Simulation summary

Q: What does r2SCAN + SOC give for holes in the valence band of rhombohedral TiHgO3 (R-3c, rhombohedral)?
A: The Seebeck coefficient at 900 K (doping 1e+18 per cm³) is 798 μV/K, the Seebeck coefficient at 900 K (doping 1e+19 per cm³) is 600 μV/K, the Seebeck coefficient at 900 K (doping 1e+20 per cm³) is 402 μV/K and the Seebeck coefficient at 900 K (doping 1e+21 per cm³) is 213 μV/K.

Q: What does r2SCAN+rVV10 with HSE06 band edges give for cubic HfO2(111) covered by InSe(0001) [P6_3/mmc]?
A: The valence offset (film less substrate) is 2.06 eV and the conduction offset (film less substrate) is -2.25 eV.

Q: What does r2SCAN+rVV10 with HSE06 band edges give for trigonal SiO2(01-11) covered by monoclinic LaNbO4(110)?
A: The valence offset (film less substrate) is 1.11 eV and the conduction offset (film less substrate) is -1.49 eV.

Task: estimate the DFT (r2SCAN) result for tetragonal InAlCuAgSe4 (I-4, tetragonal).
Answer: elastic Debye temperature 226.6 K

Q: What does r2SCAN+rVV10 give for amorphous Si81Zr19 oxide (remark: a learned potential made the glass)?
A: The density is 2.75 g/cm³.

Q: What does SevenNet-0+D3(BJ) (machine-learned potential) give for rhombohedral Zn8Se4TeS3 (R3m, rhombohedral)?
A: The bulk modulus is 65 GPa.

Task: estimate the r2SCAN + SOC result for holes in the valence band of GaLiSi2O6 clinopyroxene (C2/c, monoclinic).
Answer: Seebeck coefficient at 600 K (doping 1e+18 per cm³) 798 μV/K, Seebeck coefficient at 600 K (doping 1e+19 per cm³) 600 μV/K, Seebeck coefficient at 600 K (doping 1e+20 per cm³) 402 μV/K and Seebeck coefficient at 600 K (doping 1e+21 per cm³) 206 μV/K

Task: estimate the r2SCAN+rVV10 result for monoclinic P4O8 (C2/c, monoclinic).
Answer: mean electron effective mass 1.80 m_e

Task: estimate the DFT (r2SCAN) result for tetragonal Cu2Pd5Sb (I4/mmm, tetragonal).
Answer: bulk modulus 168 GPa

Task: estimate the DFT (PBEsol) result for In2O3 (C2/m) (+1.5% uniaxial strain along [100]).
Answer: lowest optical phonon at the zone centre (negative if imaginary) 66.22 cm⁻¹

Task: estimate the r2SCAN shifted to the HSE06 gap result for monoclinic OsBa2K3O6 (C2/m, monoclinic).
Answer: onset of direct absorption at 1 per μm 2.91 eV, computed onset above band gap 0.16 eV, onset of direct absorption at 10 per μm 2.98 eV, direct absorption at 589 nm 0.00 per μm and efficiency of an ideal solar cell 0.5 μm thick by direct absorption 3.4 %

Task: estimate the DFT (r2SCAN) result for tetragonal Ni4Ti3Sb4 (I-42m, tetragonal).
Answer: volume 18.2 Å³/atom

Task: estimate the r2SCAN+U result for monoclinic VKRb2F6 (C2/m, monoclinic) (remark: has imaginary modes; without LO-TO splitting).
Answer: highest zone-center phonon frequency 532 cm-1

Q: What does r2SCAN+rVV10 give for trigonal Mg2LiCs3Cl8 (P-3m1, trigonal)?
A: The hole mass (in the ab plane) is 16 m_e and the hole mass (along c) is 12 m_e.

Task: estimate the DFT (r2SCAN) result for luzonite-type InGa3P4 (P-43m).
Answer: vibrational free energy (50 K) 44 meV/atom, vibrational free energy (100 K) 41 meV/atom, vibrational free energy (200 K) 27 meV/atom, vibrational free energy (298 K) 3 meV/atom, vibrational free energy (600 K) -110 meV/atom and vibrational free energy (1000 K) -318 meV/atom

Task: estimate the DFT (PBEsol) result for orthorhombic Al2GaB2As5 (Imm2, orthorhombic).
Answer: lowest optical phonon at the zone centre (negative if imaginary) 63.29 cm⁻¹, mean lattice thermal conductivity at 300 K 25.49 W/(m K) and mean lattice thermal conductivity at 300 K with a single isotope of each element 26.20 W/(m K)

Task: estimate the DD-r2SCANH with spin-orbit coupling result for orthorhombic Tl3PS4 (Pnma, orthorhombic) (on the r2SCAN+rVV10 structure).
Answer: computed least direct gap 2.83 eV
In experiments on it, the band gap is 2.0 eV (from S K emission and absorption edges, error 0.2 eV, X-ray emission and absorption).

Q: What does DFT (r2SCAN) give for tetragonal NiFeZrSi2 (I-4m2, tetragonal)?
A: The formation energy is -0.66 eV/atom.

Task: estimate the hybrid DFT (HSE06) result for rhombohedral Cr4LaSe8 (R-3m, rhombohedral) (spins ferromagnetic).
Answer: largest spin moment on one atom 3.179 μB

Q: What does DFT (r2SCAN) give for cubic RhCaSr2O6 (Fm-3m, cubic)?
A: The energy above hull is 48 meV/atom, the cohesive energy is 5.01 eV/atom and the density is 4.99 g/cm³.

Q: What does r2SCAN + SOC give for holes in the valence band of orthorhombic NbAgRb2S4 (Fddd, orthorhombic)?
A: The Seebeck coefficient at 300 K (doping 1e+18 per cm³) is 644 μV/K, the Seebeck coefficient at 300 K (doping 1e+19 per cm³) is 446 μV/K, the Seebeck coefficient at 300 K (doping 1e+20 per cm³) is 253 μV/K and the Seebeck coefficient at 300 K (doping 1e+21 per cm³) is 96 μV/K.

Q: What does r2SCAN + SOC give for free carriers (electrons) in orthorhombic SnPtS (Pca2_1, orthorhombic) (remark: The undoped crystal's own electrons and holes change the coefficient by 10 μV/K or more up to 10¹⁹ per cm³ at 900 K, and the second set's often at heavier doping and lower temperature too. Those values hang on the gap, and on giving electrons and holes the same relaxation time. r2SCAN usually makes a gap too narrow. HSE06 gives these bands a gap of 1.03 eV)?
A: The highest power factor over relaxation time (300 K) is 9.8 ×10¹⁰ W/(m K² s), the highest power factor over relaxation time (600 K) is 33 ×10¹⁰ W/(m K² s) and the highest power factor over relaxation time (900 K) is 64 ×10¹⁰ W/(m K² s).

Task: estimate the DFT (r2SCAN) result for the (0001) surface of trigonal Mo4W2Nb3 (P-3m1, trigonal).
Answer: surface energy 2.96 J/m2

Q: What does DFT (r2SCAN) give for monoclinic Au5Mg (C2/m, monoclinic)?
A: The formation energy is -0.27 eV/atom.

Q: What does r2SCAN with HSE06 band edges give for a Ba_{Mg} center in rhombohedral Ba2MgB2O6 (R-3m, rhombohedral) (remark: further charges may be stable)?
A: The unpaired electrons (charge 0) is 0.00, the unpaired electrons (charge -1) is 1, the unpaired electrons (charge -3) is 1 and the unpaired electrons (charge -4) is 0.00.

Q: What does DFT (PBEsol) give for cubic InIrHfMg (F-43m, cubic)?
A: The lowest optical phonon at the zone centre (negative if imaginary) is 77.10 cm⁻¹.

Q: What does DFT (r2SCAN) give for cubic RhNiLa2 (Fm-3m, cubic)?
A: The mean Bader basin volume (La) is 21.6 Å³, the mean Bader basin volume (Ni) is 21.0 Å³ and the mean Bader basin volume (Rh) is 25.9 Å³.

Task: estimate the r2SCAN+U result for cubic Pt4Cu3YO12 (Im-3, cubic).
Answer: states at Fermi level with spin-orbit coupling 0.29 per eV per atom

Task: estimate the r2SCAN+D3(BJ)-ATM result for a S_{i}^× center in tetragonal GaHfS (P4/nmm, tetragonal) (48-atom cell, from the pure elements) (remark: doubtful: it includes the strain energy of another functional's geometry).
Answer: formation energy 1.12 eV

Task: estimate the r2SCAN+U and HSE06 result for rhombohedral MnCaF6 (R-3, rhombohedral).
Answer: highest polar longitudinal frequency 721 cm-1

Task: estimate the DFT (r2SCAN) result for tetragonal RuNi4Ca2Ge3 (P-4m2, tetragonal).
Answer: largest spin moment within a sphere 0.97 μB

Task: estimate the DFT (r2SCAN) result for smirnite (Bi2O5Te).
Answer: net magnetic moment 0.00 μB/atom